Simulation summary

- melt-quenched amorphous O₆₆.₆₇Hf₃₃.₃₃, C dopant on a Hf site: HSE06 (remark: this method missed its lab check; a learned potential made the glass; only 3 of 6 sites gave a value) standard deviation over sites of the vertical charge transition level above the VBM, charge -1 to -2 0.58 eV